crystal, space group, theory, calculated E_gap [eV]
AgZn5Al6, Cmmm, DFT-r2SCAN, 0.00